First-principles data

Compound  Symmetry  Method  Result
Ca2Cu4SiAs3  P-4m2  DFT-HSE06  conventional cell volume 173.7 Å³; number of atoms in the cell 10
GaAl2P3  P3m1  GFN1-xTB (tight binding)  conventional cell volume 130.6 Å³; number of formula units Z 1
C9H14CdN3NaO10  P-1  r2SCAN+rVV10  conventional cell volume (76 atoms) 690.1 Å³; volume per atom 9.080 Å³
trigonal yttrium oxyfluoride  -  DFT-PBE  conventional cell volume (hexagonal axes, Z = 6) 242.7 Å³
Pb2AlBiO6  Fm-3m  DFT-r2SCAN  conventional cell volume 511.8 Å³; number of atoms in the cell 40; volume per atom 12.80 Å³
CoPt4Cu5  P-1  MACE-MPA-0 (machine-learned potential)  conventional cell volume 134.6 Å³; number of formula units Z 1
Zn3Al3AsP2S3  Cm  PET-OMat-S (machine-learned potential)  conventional cell volume 503.4 Å³; number of formula units Z 2
TaHfSi  P3212  PET-OMat-S (machine-learned potential)  conventional cell volume (9 atoms) 160.0 Å³